DFT results

Ba1 F6 K4 [No. 167] by r²SCAN => energy above the convex hull 136 meV/atom, cohesive energy per atom 4.11 eV/atom, mass density 2.96 g/cm3
Cs1 O32 Rb1 Sb2 Te6 Zn8 [No. 2] by r²SCAN => G 42 GPa, modulus of elasticity 110 GPa
Ni5AlSi [P4/mmm] by r²SCAN => intensity reflection coefficient at 450 nm 55 %, intensity reflection coefficient at 550 nm 63 %, intensity reflection coefficient at 633 nm 67 %, intensity reflection coefficient at 650 nm 68 %
Zr2TeSe2 [Immm] by r2SCAN+rVV10 => real permittivity ε′ at 633 nm 8.2, imaginary part of the dielectric function at 633 nm 13
chalcopyrite CuGaTe₂, uniaxial [110] strain of +3%, laterally clamped by MACE-MPA-0+D3(BJ) (machine-learned potential) => min. optical phonon freq. at Γ (imag. as negative) 58.96 1/cm
Au3 Ge1 Sb1 [No. 2], (100) face, 8.5 Å thin film by r²SCAN => density of states within about 0.2 eV of the Fermi energy 0.259 states/eV per atom
Cl5 K2 P1 [No. 107] by HSE => computed lowest direct bandgap 4.10 eV, computed band-gap energy (incl. SOC) 3.82 eV
Fe3 Ru1 S8 [No. 10], temperature: 300 by r2SCAN+rVV10 => largest eigenvalue of κ_lat (r2SCAN, phonon BTE, T = 300 K) 52.44 W/(m·K), isotope-pure κph at room temperature, averaged over directions (BTE, r2SCAN) 40.67 W/(m·K), phonon MFP at 50% of cumulative κL at room temperature from the Boltzmann transport equation with r2SCAN 55.8 nm, κL along a at room temperature (BTE, r2SCAN) 25.66 W/(m·K), κL along b at room temperature (r2SCAN, phonon BTE) 52.44 W/(m·K), r2SCAN BTE lattice thermal conductivity along c at room temperature 34.21 W/(m·K)
Ga1 Pd2 Zr1 [No. 225] by sX-LDA => density of states within about 0.2 eV of the Fermi energy 0.589 states/eV per atom, average vF 4.730 10⁵ m/s
Ga2 Te5 [No. 87], +1% [100] uniaxial strain by HSE => unit-cell edge length c 6.907 Å, mass density 5.616 g/cm3, mean nearest-neighbor separation 2.700 Å, shortest Te nearest-neighbour distance 2.647 Å, maximum first-shell bond length around tellurium 3.018 Å [measured: unstrained Ga2 Te5 (tetragonal, I4/m): a = 7.913, c = 6.848 Å, density 5.85 g/cm³ (single crystal, directly measured density)]
Zn4MnSe4S [Imm2] by r²SCAN => ⟨q_Bader⟩(Zn) 0.85 e, ⟨q_Bader⟩(Mn) 1.18 e, ⟨q_Bader⟩(Se) -0.87 e, ⟨q_Bader⟩(S) -1.10 e
Sc4RhAu2Ga [R-3m], at 4.5 GPa by vdW-DF3-opt1 => density of states within about 0.2 eV of the Fermi energy 0.652 states/eV per atom
Cr2N [P2/c] by r²SCAN => C11 311 GPa, C12 89.1 GPa, C13 65.7 GPa, C22 276 GPa, C23 59.9 GPa, C33 350 GPa
B2 Mo2 Os1 [No. 58] by r²SCAN => mass density 12.09 g/cm3, energy above the convex hull of competing phases 50 meV/atom, cohesive energy per atom 6.72 eV/atom, total density of states (TDOS) at EF 0.56 per eV per atom
Ag2 Pd3 S1 [No. 213] by r²SCAN => G 23.4 GPa, modulus of elasticity 66.0 GPa, Poisson coefficient 0.41, mass density 9.75 g/cm3, bulk modulus −V(∂P/∂V) 124 GPa, elastic anisotropy index Aᵁ 0.42 [measured: density 9.9 g/cm³ (coldwellite, calculated from X-ray cell)]
Ca1 F9 Pd3 [No. 9] by r²SCAN => C46 4.7 GPa
OsGe [P213] by HSE => computed lowest direct bandgap 0.99 eV, computed band-gap energy (incl. SOC) 0.54 eV
La2Cu2S5 [P42/m] by optB88-vdW => density of states within about 0.4 eV of the Fermi energy 0.316 states/eV per atom
a-SiBOxNy (Si:B = 57:43, O:N = 84:16) by r2SCAN+rVV10 (remark: a learned potential made the glass) => ρ 2.206 g/cm3, modulus of elasticity 66.818 GPa, avg. CN of cations 3.547, bond length (mean) 1.554 Å, formation energy -2.438 eV/atom
C17H22B10 [P-1] by rVV10 (remark: doubtful) => mh* (harmonic average over directions) 4.850 m0
NiHfF6 [R-3] by r2SCAN+U => magnetic moment per atom 0.0 μ_B/atom
Ag1 F1 O9 W3 [No. 9] by r²SCAN => mean Bader atomic volume of silver 18.0 Å³, mean Bader atomic volume of tungsten 8.9 Å³, mean Bader atomic volume of oxygen 14.2 Å³, mean Bader atomic volume of fluorine 15.2 Å³
Nb5Pd4As4 [I4/m] by r²SCAN => bulk modulus 181 GPa
SrWO4 [P4/nbm] by HSE => electronic contribution to the dielectric constant 3.31, refraction index 1.82, Δn 0.004, electronic zero-frequency reflectivity R(0) 0.085, clamped-ion polarisability 9.08 Å³ per formula unit [measured: SrWO4 (I41/a): refractive index 1.8719 (at 589 nm, along c)]